r2SCAN+U gives CoFe4AlO8 (space group R3m) a bipolar splitting energy of 1.37 eV.
r2SCAN meta-GGA gives Na2Mn3S4 (space group I-42m) a bipolar splitting energy of 0.30 eV.